Crystal	Symmetry	System	Functional	Remark	Result
HfZn$_3$S$_5$	Pnma	-	r²SCAN+rVV10	-	ρ 4.91 g/cm^3; energy relative to competing phases 24 meV per atom; cohesive energy E$_c$ 4.24 eV atom⁻¹
ScLaLiNaTe$_4$	P2/m	-	r²SCAN	-	ρ 4.944 g/cm^3; ⟨d$_{NN}$⟩ 3.051 Å; a-axis lattice constant 7.647 Å; unit-cell parameter b 4.397 Å; unit-cell parameter c 7.660 Å; conventional unit cell angle β 109.2 deg
K3Mn2O8	C2/m	-	r²SCAN+U	-	ρ 2.95 g/cm^3
Mn3FeAl11	P1	-	r²SCAN	-	ρ 4.08 g/cm^3; energy relative to competing phases 8 meV per atom; cohesive energy E$_c$ 3.82 eV atom⁻¹; D(E$_F$) 0.22 per eV per atom
Cu3Sc2AlO6	P63/mcm	-	r²SCAN+U	-	ρ 4.74 g/cm^3; energy relative to competing phases 33 meV per atom
VNb$_8$	I4/mmm	-	r²SCAN	-	ρ 8.31 g/cm^3
Zn$_2$MgP$_2$	P4$_2$/nmc	-	r²SCAN+rVV10	-	ρ 3.77 g/cm^3; energy relative to competing phases 43 meV per atom; cohesive energy E$_c$ 2.89 eV atom⁻¹
W$_3$Ta$_5$	P4/mmm	-	r²SCAN	-	ρ 17.67 g/cm^3; energy relative to competing phases 2 meV per atom; cohesive energy E$_c$ 8.04 eV atom⁻¹; D(E$_F$) 0.86 per eV per atom
GaAuAgTi	P4/nmm	-	r²SCAN	-	ρ 10.39 g/cm^3; ⟨d$_{NN}$⟩ 2.802 Å; a-axis lattice constant 4.252 Å; unit-cell parameter c 7.467 Å; avg. distance from Au to its 12 NNs 2.889 Å; avg. distance from Ag to its 12 NNs 2.889 Å
TaZr$_6$SbO$_{17}$	Ima2	-	r²SCAN	-	ρ 6.80 g/cm^3; energy relative to competing phases -3 meV per atom; cohesive energy E$_c$ 7.05 eV atom⁻¹
amorphous Ga$_{26}$S$_{74}$	-	-	r²SCAN+rVV10	a learned potential made the glass	mass density 2.795 g/cm^3; E 21.366 GPa; mean coordination number ⟨r⟩ 2.740; mean bond length 2.248 Å; per-atom formation energy -0.360 eV atom⁻¹
CsTa8Si2Te8	C222	-	r²SCAN	-	ρ 8.11 g/cm^3; cohesive energy E$_c$ 5.51 eV atom⁻¹; D(E$_F$) 0.131 per eV per atom
NaFeSe2	P3m1	-	r²SCAN	-	ρ 4.06 g/cm^3; energy relative to competing phases 155 meV per atom; cohesive energy E$_c$ 3.33 eV atom⁻¹
GeSnS$_2$Te$_2$	P$\bar{3}$m1	-	r²SCAN+rVV10	-	ρ 5.682 g/cm^3; ⟨d$_{NN}$⟩ 2.724 Å; a-axis lattice constant 3.672 Å; unit-cell parameter c 12.78 Å; average distance from the Ge site to its 6 nearest neighbors 2.506 Å
Mo$_4$AlTe$_4$Se$_4$	F$\bar{4}$3m	-	r²SCAN	-	ρ 6.60 g/cm^3
GaAuTi$_2$	P4/mmm	-	r²SCAN	-	ρ 9.25 g/cm^3
CuRhRaH$_6$	P2$_1$2$_1$2$_1$	-	r²SCAN	-	ρ 6.58 g/cm^3; energy relative to competing phases -1 meV per atom; cohesive energy E$_c$ 3.11 eV atom⁻¹
Mo$_{58}$Ti$_{16}$Al$_{14}$Nb$_{12}$ glass	-	-	r²SCAN	a learned potential made the glass; some cells are partly ordered	mass density 7.95 g/cm^3
BiCo$_5$Ti	Pmmn	-	r²SCAN	-	ρ 8.99 g/cm^3; energy relative to competing phases 91 meV per atom; cohesive energy E$_c$ 4.40 eV atom⁻¹; D(E$_F$) 0.72 per eV per atom
Zr$_8$O$_{10}$N$_2$Se$_3$	R$\bar{3}$m	-	r²SCAN+rVV10	-	ρ 6.10 g/cm^3; energy relative to competing phases 54 meV per atom; cohesive energy E$_c$ 7.14 eV atom⁻¹
InZr$_3$C	Cmcm	-	r²SCAN	-	ρ 6.94 g/cm^3; energy relative to competing phases -11 meV per atom; cohesive energy E$_c$ 6.09 eV atom⁻¹; D(E$_F$) 0.61 per eV per atom
AlNb$_9$Ti$_3$Sb$_3$	R3	-	r²SCAN+rVV10	-	ρ 7.96 g/cm^3; energy relative to competing phases 23 meV per atom; cohesive energy E$_c$ 5.84 eV atom⁻¹; D(E$_F$) 1.21 per eV per atom
Tl$_2$Pd$_4$PtNi	Cmmm	-	r²SCAN	-	ρ 13.87 g/cm^3; ⟨d$_{NN}$⟩ 2.772 Å; avg. distance from Pt to its 12 NNs 2.867 Å; avg. distance from Ni to its 12 NNs 2.827 Å
CaCrOTe2	C2/m	-	r²SCAN	elastically unstable	ρ 5.56 g/cm^3
CuRh$_2$Y$_3$	P$\bar{3}$m1	-	r²SCAN	-	ρ 7.35 g/cm^3; energy relative to competing phases 17 meV per atom; cohesive energy E$_c$ 5.19 eV atom⁻¹; D(E$_F$) 0.47 per eV per atom
Fe$_{66}$B$_{26}$Si$_8$ glass	-	-	r²SCAN	a learned potential made the glass	mass density 6.910 g/cm^3; mean coordination number ⟨r⟩ 11.805; mean bond length 2.424 Å; per-atom formation energy -0.040 eV atom⁻¹
WMnYNaO$_6$	P2$_1$	-	r²SCAN+U	-	ρ 6.24 g/cm^3; energy relative to competing phases -14 meV per atom
Zn$_2$Pd$_6$B	R$\bar{3}$	-	r²SCAN	-	ρ 10.26 g/cm^3; energy relative to competing phases -1 meV per atom; cohesive energy E$_c$ 4.16 eV atom⁻¹; D(E$_F$) 0.25 per eV per atom
TiPb$_2$O$_4$	Cmc2$_1$	without spin polarization	r²SCAN+U+rVV10	-	ρ 8.57 g/cm^3
PtV$_6$As	Pm$\bar{3}$	-	r²SCAN	-	ρ 8.84 g/cm^3
amorphous La$_{0.77}$Lu$_{0.23}$O$_{1.206}$N$_{0.196}$	-	-	r²SCAN+rVV10	a learned potential made the glass	mass density 6.73 g/cm^3
Pt2InAs	P-6m2	-	r²SCAN+rVV10	-	ρ 12.83 g/cm^3; energy relative to competing phases 154 meV per atom; cohesive energy E$_c$ 4.91 eV atom⁻¹; D(E$_F$) 0.38 per eV per atom